Calculated properties

La4Rh3Cu [Pmm2] was studied in r²SCAN (remark: metallic, and in good metals electrons carry most of the heat), where its bulk/shear modulus ratio equals 4.62, its longitudinal sound velocity equals 3.36 km/s, its shear wave velocity equals 1.38 km/s, its average sound velocity equals 1.56 km/s, its T_Debye equals 161 K and its amorphous limit of the lattice thermal conductivity equals 0.41 W/m-K.

Within r²SCAN, Y2MnIr3 [P63/mmc] (remark: metallic, and in good metals electrons carry most of the heat) is found to have a bulk/shear modulus ratio of 2.69, a longitudinal sound velocity of 4.47 km/s, a shear wave velocity of 2.23 km/s, an average sound velocity of 2.50 km/s, a T_Debye of 285 K and an amorphous limit of the lattice thermal conductivity of 0.73 W/m-K.

Sc₆Zn₂ON [Fm3̄m] was studied in r²SCAN (remark: metallic, and in good metals electrons carry most of the heat), where its bulk/shear modulus ratio equals 1.25, its longitudinal sound velocity equals 7.29 km/s, its shear wave velocity equals 4.54 km/s, its average sound velocity equals 5.00 km/s, its T_Debye equals 583 K and its amorphous limit of the lattice thermal conductivity equals 1.4 W/m-K.

Within r²SCAN, PtSnSe [P213] is found to have a bulk/shear modulus ratio of 1.90, a longitudinal sound velocity of 4.37 km/s, a shear wave velocity of 2.43 km/s, an average sound velocity of 2.71 km/s, a T_Debye of 292 K and an amorphous limit of the lattice thermal conductivity of 0.67 W/m-K.

Within r2SCAN+rVV10, Ca₇Bi₃N₂ [I4/mmm] (remark: metallic, and in good metals electrons carry most of the heat) is found to have a bulk/shear modulus ratio of 1.67, a longitudinal sound velocity of 4.29 km/s, a shear wave velocity of 2.48 km/s, an average sound velocity of 2.75 km/s, a T_Debye of 279 K and an amorphous limit of the lattice thermal conductivity of 0.60 W/m-K.

Within r2SCAN+rVV10, Fe2SeS [P4mm] is found to have a bulk/shear modulus ratio of 1.49, a longitudinal sound velocity of 3.51 km/s, a shear wave velocity of 2.09 km/s, an average sound velocity of 2.32 km/s, a T_Debye of 255 K and an amorphous limit of the lattice thermal conductivity of 0.59 W/m-K.

Within r²SCAN, AgCuGa₂Se₄ [I4̄] is found to have a bulk/shear modulus ratio of 2.64, a longitudinal sound velocity of 4.14 km/s, a shear wave velocity of 2.08 km/s, an average sound velocity of 2.33 km/s, a T_Debye of 243 K and an amorphous limit of the lattice thermal conductivity of 0.57 W/m-K.

TlSb₃F₁₈ [P3̄] was studied in r2SCAN+rVV10, where its bulk/shear modulus ratio equals 2.01, its longitudinal sound velocity equals 2.73 km/s, its shear wave velocity equals 1.49 km/s, its average sound velocity equals 1.66 km/s, its T_Debye equals 204 K and its amorphous limit of the lattice thermal conductivity equals 0.54 W/m-K.

Cs2Ni3S4 [P63/mmc] was studied in r2SCAN+rVV10, where its bulk/shear modulus ratio equals 4.41, its longitudinal sound velocity equals 3.08 km/s, its shear wave velocity equals 1.28 km/s, its average sound velocity equals 1.45 km/s, its T_Debye equals 149 K and its amorphous limit of the lattice thermal conductivity equals 0.37 W/m-K.

Within r²SCAN, ScHfAg [Cmcm] (remark: metallic, and in good metals electrons carry most of the heat) is found to have a bulk/shear modulus ratio of 2.59, a longitudinal sound velocity of 3.96 km/s, a shear wave velocity of 2.00 km/s, an average sound velocity of 2.24 km/s, a T_Debye of 243 K and an amorphous limit of the lattice thermal conductivity of 0.59 W/m-K.

Within r²SCAN, Ba₂Pd₆SiSb [R3̄m] (remark: metallic, and in good metals electrons carry most of the heat) is found to have a bulk/shear modulus ratio of 5.94, a longitudinal sound velocity of 3.66 km/s, a shear wave velocity of 1.36 km/s, an average sound velocity of 1.54 km/s, a T_Debye of 162 K and an amorphous limit of the lattice thermal conductivity of 0.44 W/m-K.

V₂RuPt [Cmmm] was studied in r²SCAN (remark: metallic, and in good metals electrons carry most of the heat), where its bulk/shear modulus ratio equals 2.00, its longitudinal sound velocity equals 5.83 km/s, its shear wave velocity equals 3.19 km/s, its average sound velocity equals 3.56 km/s, its T_Debye equals 442 K and its amorphous limit of the lattice thermal conductivity equals 1.2 W/m-K.